First-principles data

Q: What does DFT-PBEsol give for CdSiN2 (P3m1, No. 156)?
A: The cell volume V is 48.31 Å³, the number of formula units Z is 1 and the volume per atom is 12.08 Å³.

Q: What does r²SCAN+rVV10 give for Ge2Sb2Te3 (R-3m, No. 166)?
A: The cell volume V (hexagonal axes, 21 atoms) is 594.5 Å³.

Q: What does DFT-r2SCAN give for KTl (P6_3/mmc, No. 194)?
A: The cell volume V (Z = 4) is 311.8 Å³.

Q: What does PET-OMat-S+D3(BJ) (machine-learned potential) give for BaFeO6I (P312) (remark: not the ground state)?
A: The cell volume V (Z = 1) is 138.3 Å³ and the volume per atom is 15.36 Å³.